fluorite-type silica
functional: BLYP
volume of the conventional unit cell (Z = 4): 98.80 Å³
volume per atom: 8.233 Å³

Fr2Li3I2Br3 (C2/m)
functional: PET-MAD-S 1.6+D3(BJ) (machine-learned potential)
unit-cell volume (20 atoms): 685.6 Å³
volume per atom: 34.28 Å³

Zr2PtNi (Amm2)
functional: GGA-PBEsol
unit cell volume: 140.5 Å³
number of formula units Z: 2

ordered InCl0.5I0.5 (C2/m)
functional: PET-OMat-S (machine-learned potential)
unit cell volume (16 atoms): 573.1 Å³